DFT results

- HgZnSn2P4 [I-4, tetragonal]: r2SCAN+rVV10 total spin moment per formula unit 0.00 μB
- AlSe [P63/mmc]: optB86b-vdW total spin moment per formula unit 0.00 μB